Be2Cd2MgTe5 (I-4m2, no. 119), +1.12% shear, axes [001] and [110] by mBEEF -> energy relative to the unstrained cell 0.318 meV/atom, shear stress 0.308 GPa
ZnCu3Ca3 (Cmcm, no. 63) by DFT (r2SCAN) -> interband ε2 (3 eV) 4.2, interband ε2 (5 eV) 3.5
ZnIn2GeO6 (R3) by DFT (r2SCAN) -> nearest neighbours (Ge–O) 1.87 Å, nearest neighbours (Zn–O) 1.99 Å, nearest neighbours (In–O) 2.11 Å
CaAu4Ga2Sn (R-3m) by hybrid DFT (HSE06) -> calculated band gap 0.0 eV
Ra2PuSnO6 (Fm-3m) by r2SCAN+U -> energy above hull 0.0 meV/atom, density 9.43 g/cm³
IrCoCrV (Pmmm, no. 47) by DFT (r2SCAN) -> plasma frequency 4.08 eV, rms Fermi velocity 3.57 ×10⁵ m/s, resistivity times mean free path 11.2 ×10⁻¹⁶ Ω m², lowest plasma frequency 2.84 eV, highest plasma frequency 5.00 eV, resistivity times mean free path along best axis 7.90 ×10⁻¹⁶ Ω m²
Zn3HgS3Se (P3m1, no. 156) by PET-OMAD-S (machine-learned potential) -> formation energy -0.6 eV per atom
Co5V (Cmmm, no. 65) by derived from the RPA on the volume (on r2SCAN's orbitals) -> density by the RPA 8.80 g/cm³